DFT results

We ran r2SCANh on Tc2Pt2B [P3m1] and found that its calculated Eg is 0.0 eV.
When wolframite TaInO₄ is calculated with DD-r2SCANH with spin-orbit coupling, the calculated Eg is 6.2 eV.
We ran DD-r2SCANH with spin-orbit coupling on Zn₃TeO₆ [R3, rhombohedral] and found that its calculated Eg is 4.4 eV.
We ran r²SCAN on CoSc₄C₂O [Pmma, orthorhombic] and found that its calculated Eg is 0.0 eV.